First-principles data

compound; symmetry; method; result
tetragonal PbTiO₃; -; PBE; "volume of the unit cell 70.26 Å³; number of atoms in the cell 5; volume per atom 14.05 Å³"
trigonal Tl₂Ti₄O₉; P-3c1; r2SCAN+rVV10; "cell volume 424.8 Å³; number of atoms in the cell 30"
Tl4Pb3P4S15; P1; r²SCAN; "unit cell volume 719.7 Å³; number of formula units Z 1"
LiF; Fm-3m; LDA; "volume of the conventional unit cell (Z = 4) 60.45 Å³; volume per atom 7.556 Å³"
rock-salt PbS; -; LDA; "unit-cell volume (8 atoms) 199.2 Å³; volume per atom 24.90 Å³"
monoclinic NaBe₂GaF₈; C2/m; r²SCAN; "unit cell volume 282.0 Å³; number of formula units Z 2"
Mg8Cu2AlZn; P422; r²SCAN; conventional cell volume (12 atoms) 226.7 Å³
cubic NpTc₂Al; Fm-3m; r²SCAN; "unit cell volume 262.2 Å³; number of formula units Z 4; volume per atom 16.39 Å³"